First-principles data

Within r2SCAN+U, tetragonal CoI6 in P42/n, tetragonal is found to have a magnetic moment of 0.00 μB/formula unit. Within rev-vdW-DF2, La3FeNiAu2 in Cm (remark: not the ground state) is found to have a magnetic moment of 1.55 μB/formula unit. tetragonal Ti4NbCo3 in P4/mmm, tetragonal was studied in r2SCAN+rVV10 (remark: another spin order may be lower), where its magnetic moment equals 2.52 μB/formula unit. Within r2SCAN+rVV10, PdSe in P42/m is found to have a magnetic moment of 0.00 μB/formula unit. Within r2SCAN, monoclinic Ca4IrSb in C2/c, monoclinic is found to have a magnetic moment of 0.25 μB/formula unit. hexagonal W3Os4B3 in P63mc, hexagonal was studied in r2SCAN, where its magnetic moment equals 0.00 μB/formula unit. GeP3 in R-3m was studied in r2SCAN+rVV10, where its magnetic moment equals 0.00 μB/formula unit. cubic Ni7As in Fm-3m, cubic was studied in r2SCAN, where its magnetic moment equals 3.91 μB/formula unit. RbCuTe in P63/mmc was studied in r2SCAN+rVV10, where its magnetic moment equals 0.00 μB/formula unit. PbZrO3 in R3c was studied in r2SCAN, where its magnetic moment equals 0.00 μB/formula unit. tetragonal Hf4FePd15 in P4/mmm, tetragonal was studied in r2SCAN, where its magnetic moment equals 0.00 μB/formula unit. YOs2 in Fd-3m was studied in PBE, where its magnetic moment equals 0.00 μB/formula unit. orthorhombic InAlSi2O6 in Fmm2, orthorhombic was studied in r2SCAN, where its magnetic moment equals 0.00 μB/formula unit. Within r2SCAN, triclinic GdAl31O48 in P1, triclinic (remark: the magnetic order is undecided) is found to have a magnetic moment of 7.00 μB/formula unit. TaSb2 in C2/m was studied in r2SCAN+rVV10, where its magnetic moment equals 0.00 μB/formula unit. Cu2MgS2 in P-3m1 was studied in r2SCAN+rVV10, where its magnetic moment equals 0.00 μB/formula unit.